compound & symmetry & theory & E_f [eV per atom] \\
\hline
Mg3Pd2Ti & Fd-3m & DFT-r2SCAN & -0.5 \\